melt-quenched amorphous Al28.6Zr7.6Ti1.9O61.9 was studied in r2SCAN+rVV10 (remark: a learned potential made the glass), where its Cahill-Pohl minimum thermal conductivity at 300 K equals 1.3 W/(m K), its Cahill-Pohl minimum thermal conductivity at high temperature equals 1.7 W/(m K), its longitudinal speed of sound equals 7.28 km/s and its transverse speed of sound equals 3.95 km/s.
melt-quenched amorphous Si20.4Mg16.3Li4.1O59.2 was studied in r2SCAN+rVV10 (remark: a learned potential made the glass), where its Cahill-Pohl minimum thermal conductivity at 300 K equals 1.2 W/(m K), its Cahill-Pohl minimum thermal conductivity at high temperature equals 1.4 W/(m K), its longitudinal speed of sound equals 6.23 km/s and its transverse speed of sound equals 3.50 km/s.
Within r2SCAN+rVV10, melt-quenched amorphous Si–Sr–O–N (34.4 at.% Si, 6.1 at.% Sr, 28.6 at.% O and 30.9 at.% N) (remark: a learned potential made the glass) is found to have a Cahill-Pohl minimum thermal conductivity at 300 K of 1.2 W/(m K), a Cahill-Pohl minimum thermal conductivity at high temperature of 1.5 W/(m K), a longitudinal speed of sound of 7.05 km/s and a transverse speed of sound of 4.01 km/s.
amorphous Si50Al29B21 oxide was studied in r2SCAN+rVV10 (remark: a learned potential made the glass), where its Cahill-Pohl minimum thermal conductivity at 300 K equals 1.0 W/(m K), its Cahill-Pohl minimum thermal conductivity at high temperature equals 1.2 W/(m K), its longitudinal speed of sound equals 5.56 km/s and its transverse speed of sound equals 3.37 km/s.
melt-quenched amorphous SiBC:H (35 at.% Si, 11 at.% B, 46 at.% C and 8 at.% H, mass density 2.698 g cm⁻³) was studied in r2SCAN+rVV10 (remark: a learned potential made the glass), where its Cahill-Pohl minimum thermal conductivity at 300 K equals 1.7 W/(m K), its Cahill-Pohl minimum thermal conductivity at high temperature equals 2.8 W/(m K), its longitudinal speed of sound equals 10.8 km/s and its transverse speed of sound equals 6.67 km/s.
Within r2SCAN+rVV10, melt-quenched amorphous Al24.1Si9.8Li6.9O59.2 (remark: a learned potential made the glass) is found to have a Cahill-Pohl minimum thermal conductivity at 300 K of 1.3 W/(m K), a Cahill-Pohl minimum thermal conductivity at high temperature of 1.6 W/(m K), a longitudinal speed of sound of 6.87 km/s and a transverse speed of sound of 3.95 km/s.
melt-quenched amorphous Al20.9P8.2Si6.4O64.5 was studied in r2SCAN+rVV10 (remark: a learned potential made the glass), where its Cahill-Pohl minimum thermal conductivity at 300 K equals 1.2 W/(m K), its Cahill-Pohl minimum thermal conductivity at high temperature equals 1.5 W/(m K), its longitudinal speed of sound equals 6.59 km/s and its transverse speed of sound equals 3.71 km/s.
Within r2SCAN+rVV10, melt-quenched amorphous Hf16Al8.7Zr5.9Si4.2O65.2 (remark: a learned potential made the glass) is found to have a Cahill-Pohl minimum thermal conductivity at 300 K of 1.0 W/(m K), a Cahill-Pohl minimum thermal conductivity at high temperature of 1.2 W/(m K), a longitudinal speed of sound of 5.36 km/s and a transverse speed of sound of 2.84 km/s.